monoclinic C13H9CoN5O5 [C2/c]
functional: r2SCAN+rVV10
TMF: 3.3 K
Weiss temperature: 3.3 K
magnon band width: 1.2 meV

Cs2Hg2SnBr4 [I4/mmm]
functional: HSE06
theoretical bandgap: 0.0 eV

tetragonal Ba2SnO4(001)/hexagonal CdS(10-10)
functional: r2SCAN+rVV10
work of separation: 0.680 J/m²
shortest nearest-neighbor distance across the interface: 2.21 Å
interface dipole (ID): -2.71 eV

monoclinic ScFeP [P21/m]
functional: r2SCAN
theoretical bandgap: 0.0 eV